* monoclinic V2Cu in P21/m, monoclinic: r2SCAN lowest ω_opt(Γ) (< 0 if imaginary) 97.65 cm^-1
* monoclinic Ag2CdSiTe3S in Cm, monoclinic: r2SCAN+rVV10 shifted to the HSE06 gap long-wavelength refractive index 2.84, ε∞ 8.05, index of refraction at 589 nm 3.22, birefringence in the long-wavelength limit 0.136, refractive-index anisotropy at 589 nm 0.249, energy at which direct absorption first reaches 1 per micrometre 1.45 eV
* cubic Ba2MgIrO6 in Fm-3m, cubic: r2SCAN ΔE_hull 0.0 meV atom⁻¹, atomization energy per atom 5.31 eV per atom, theoretical density 7.39 g/cm³, ΔEf with SOC -2.321 eV per atom
* monoclinic Ta2NbTe6 in C2/m, monoclinic, spin polarization neglected: r2SCAN+rVV10 theoretical density 8.38 g/cm³, atomization energy per atom 4.75 eV per atom, electronic density of states at the Fermi level N(EF) 0.274 per eV per atom